DFT results

| Crystal | Symmetry | Method | Result |
|---|---|---|---|
| Sn4GeSi3 | P3m1 | MACE-MPA-0 (machine-learned potential) | volume of the conventional unit cell (8 atoms) 222.3 Å³ |
| Pb2RuTiO6 | I4/m | SevenNet-0 (machine-learned potential) | volume of the conventional unit cell 250.8 Å³; number of atoms in the cell 20 |